InSbSTe<sub>2</sub> (No. 6), sheet, 2 layers thick by rVV10 -> cleavage energy 0.4 J/m2
InSb5Se4Te5 (Cm), sheet, 1 layer by MACE-MPA-0+D3(BJ) (machine-learned potential) -> cleavage energy 0.4 J/m2
Al<sub>2</sub>Se<sub>5</sub> (No. 12), sheet, 2 layers thick by r2SCAN+D3(BJ) -> cleavage energy 0.3 J/m2
BSe (No. 166), sheet, 1-layer by r2SCAN+rVV10 -> cleavage energy 0.3 J/m2
SnFBr (No. 11), sheet, 3 layers thick by rVV10 -> cleavage energy 0.5 J/m2
TiZrHf<sub>3</sub>Se<sub>10</sub> (No. 8), sheet, 2 layers thick by HSE06+D3 -> cleavage energy 0.3 J/m2
Po<sub>3</sub>Bi<sub>2</sub> (No. 166), sheet, 1-layer by rev-vdW-DF2 -> cleavage energy 0.4 J/m2